Simulation summary

Crystal  Symmetry  Method  Wavelength (dip in reflectance) [nm]  Reflectance (dip in reflectance) [%]
CaPtBi  Pnma  r2SCAN  480  44
Dy5Tl3  I4/mcm  r2SCAN  480  31